{"formula": "rhombohedral BaRu(BO3)2", "sg": "R-3c", "xc": "DFT-r2SCAN", "volume of the unit cell (hexagonal axes) [Å³]": 742.2, "number of atoms in the cell": 60}
{"formula": "monoclinic Cu2NiSnO4", "sg": "P2/m", "xc": "DFT-PBEsol", "cell volume V (Z = 1) [Å³]": 96.03}